Compound & Symmetry & Case & experimental value & Method & Result \\
\hline
CrNiF$_6$ & R$\bar{3}$ & - & - & r²SCAN+U & density 4.00 g/cc; E$_{hull}$ (compound itself excluded from the hull) -41 meV atom⁻¹ \\
cubic PtK$_2$Br$_6$ & Fm$\bar{3}$m & - & density 4.66 g/cm³ (297 K) & DFT-r2SCAN & density 4.47 g/cc; E$_{hull}$ (compound itself excluded from the hull) -86 meV atom⁻¹; E$_{coh}$ 2.86 eV atom⁻¹ \\
Ta$_2$Li$_8$S$_9$ & P$\bar{1}$ & - & - & DFT-r2SCAN & density 2.85 g/cc; E$_{coh}$ 4.22 eV atom⁻¹ \\
Zr3MoAl2N2 & P3m1 & - & - & DFT-PBEsol & density 6.152 g/cc; nearest-neighbor distance averaged over all atoms 2.362 Å; a 3.175 Å; unit cell dimension c 13.96 Å; avg. NN distance at the Zr site (3 neighbors) 2.232 Å \\
Si4P3H7 & R3 & - & - & DFT-r2SCAN & density 1.52 g/cc; E$_{coh}$ 3.28 eV atom⁻¹ \\
VEu$_2$Br$_6$ & R$\bar{3}$ & - & - & DFT-PBE & density 4.16 g/cc; E$_{hull}$ (compound itself excluded from the hull) 36 meV atom⁻¹; E$_{coh}$ 3.57 eV atom⁻¹ \\
RuThC$_6$ & P6/mmm & - & - & r²SCAN+rVV10 & density 7.03 g/cc; E$_{coh}$ 7.49 eV atom⁻¹; D(E$_F$) 0.372 per eV per atom \\
Ca$_3$NaF$_6$ & R$\bar{3}$m & - & - & rev-vdW-DF2 & density 2.64 g/cc; E$_{hull}$ (compound itself excluded from the hull) 62 meV atom⁻¹; D(E$_F$) 0.06 per eV per atom \\
orthorhombic Ag$_2$SO$_4$ & Fddd & - & density 5.45 g/cm³ (orthorhombic) & DFT-PBE & density 5.02 g/cc; E$_{hull}$ (compound itself excluded from the hull) -68 meV atom⁻¹; E$_{coh}$ 3.78 eV atom⁻¹ \\
Al$_2$NiCo & Fm$\bar{3}$m & - & - & DFT-r2SCAN & density 6.09 g/cc; E$_{hull}$ (compound itself excluded from the hull) -6 meV atom⁻¹; E$_{coh}$ 4.75 eV atom⁻¹; D(E$_F$) 0.21 per eV per atom \\
PtIrUSi$_2$ & P4/nmm & - & - & DFT-r2SCAN & density 13.14 g/cc; E$_{coh}$ 6.46 eV atom⁻¹; D(E$_F$) 0.803 per eV per atom \\
PtYSb & P6$_3$mc & NSP calculation & - & DFT-PBE & density 9.42 g/cc; E$_{coh}$ 5.31 eV atom⁻¹; D(E$_F$) 0.01 per eV per atom \\